| Formula | Symmetry | System | Functional | Remark | Result |
|---|---|---|---|---|---|
| calcium tungsten oxide Ca₂WO₅ | C2 | (001) surface plane, terminated by O over Ca, from the bulk band edges | HSE06 | - | surface ionization energy 6.19 eV |
| AlCuP₂S₆ | R3 | at 600 K | r²SCAN+rVV10 | - | lattice thermal conductivity within one 100 nm grain (a) 2.4 W/(m K); lattice thermal conductivity within one 100 nm grain (b) 2.4 W/(m K); lattice thermal conductivity within one 100 nm grain (c) 0.43 W/(m K) |
| Pr24Mg7Bi | P4/mmm | - | r²SCAN | 4f moments left out; the magnetic order is undecided | largest atomic moment 0.23 μB; magnetisation 0.00 T; size of the spin polarisation at Fermi level 6 %; lead of parallel spins over the best other order 10 meV per magnetic atom |
| Sc3AsSe6 | F222 | - | r²SCAN+rVV10 | - | volume 24.3 Å³ per atom |
| Mo₃Se₃I | R3̄ | - | r²SCAN | - | nearest neighbours (Mo–Se) 2.56 Å; nearest neighbours (Mo–I) 2.80 Å |
| NbMoSeTe3 | P3m1 | -1.5% biaxial strain in the (0001) plane | rVV10 | - | spin polarisation near the Fermi level -5.71 %; largest spin moment on one atom 0.273 μB; energy relative to the unstrained cell 4.922 meV/atom; mean in-plane stress, positive in tension -2.062 GPa |
| vanadium chromium phosphide VCrP₂ | Pmc2₁ | - | r²SCAN | - | plasma frequency 0.71 eV; rms Fermi velocity 2.20 ×10⁵ m/s; resistivity times mean free path 229 ×10⁻¹⁶ Ω m²; lowest plasma frequency 0.62 eV; highest plasma frequency 0.86 eV; resistivity times mean free path along best axis 168 ×10⁻¹⁶ Ω m² |
| magnesium sulfide MgS | R3m | F_S, site 3a at 0 0 0.53, in the growth that favours it most | r²SCAN with HSE06 band edges | - | formation energy with Fermi level at valence band top (charge +1) -1.70 eV; formation energy with Fermi level at valence band top (charge 0) 2.00 eV; formation energy with Fermi level at valence band top (charge -1) 5.99 eV |
| lithium silver oxide LiAgO₂ | P4₂/mmc | - | r²SCAN | - | field gradient Vzz (Li) -0.078 ×10²¹ V/m²; field gradient's asymmetry (Li) 0.00; quadrupole coupling size (Li) 0.075 MHz; highest NQR line (Li) 0.038 MHz; field gradient Vzz (Ag) 7.38 ×10²¹ V/m²; field gradient's asymmetry (Ag) 0.13 |
| lithium manganese vanadium fluoride Li₂MnVF₆ | R3 | - | r²SCAN+U | - | formation energy -3.04 eV per atom |
| Ti-Pd-Al compound TiPd₁₂Al₃ | P4/mmm | - | r²SCAN | - | electrons per atom (filled shells, Ti 3d) 2.7; band centre from the Fermi level (filled shells, Ti 3d) -2.45 eV; electrons per atom (filled shells, Pd 4d) 9.3; band centre from the Fermi level (filled shells, Pd 4d) -2.90 eV; electrons per atom (filled shells, Al 3p) 1.9; band centre from the Fermi level (filled shells, Al 3p) -3.89 eV |
| VTa₂Se₂S₄ | R3m | - | r²SCAN + spin-orbit coupling | - | magnetic anisotropy constant -4.37 MJ/m³; magnetic anisotropy energy -4.9 meV per magnetic atom; spin magnetisation 0.14 T |